First-principles data

crystal & space group & system & method & energy difference ΔE with respect to the Cm ordered configuration [meV per atom] \\
\hline
AlIn$_{3}$Se$_{4}$ & P1 & P1 ordering, 50% unlike pairs & rev-vdW-DF2 & -8.949 \\